Computed values

We ran r²SCANh on Ge3O10Sr4 (Cmce, No. 64) and found that its net magnetization is 0.00 μB/atom.

We ran HSE06 on the (110) facet of AlCo3Pt2 (P4/mmm, No. 123) (t_film = 7.6 Å) and found that its net magnetization is 1.07 μB/atom.

We ran r2SCAN on VCrNbC3 (C2) and found that its net magnetization is 0.38 μB/atom.

When Cs4NNaPbS3 (C2/m, No. 12) is calculated with r2SCAN, the net magnetization is 0.00 μB/atom.

We ran PBEsol on ZrCrAu8 (P4/m) (on the lattice of ZrTiAu8) and found that its net magnetization is 0.34 μB/atom.

We ran WC on the (001) facet of NbO4V (I4_1/a, No. 88) (t_film = 12.6 Å) and found that its net magnetization is 0.33 μB/atom.

When Fe2NiSe4 (Cm, No. 8) is calculated with r2SCAN, the net magnetization is 0.25 μB/atom.

When Li2Mg3NpS6 (C2/m, No. 12) is calculated with r2SCAN, the net magnetization is 0.00 μB/atom.